Computed values

Formula, Space group, Theory, Result
γ-Zn₃P₂O₈, "P2₁/c, no. 14", PBEsol, unit cell volume 320.5 Å³; number of formula units Z 2; volume per atom 12.33 Å³
La₃RhIr₂Sn₃, "P6̄2m, no. 189", r2SCAN, unit cell volume (9 atoms) 207.4 Å³
LaScNi2Sn2, P-3m1, r2SCAN+SOC, unit cell volume 125.5 Å³; number of atoms in the cell 6; volume per atom 20.92 Å³
In₄NP₂As, "R3m, no. 160", PET-MAD-S 1.6 (machine-learned potential), "unit cell volume (hexagonal axes, 24 atoms) 566.1 Å³; volume per atom 23.59 Å³"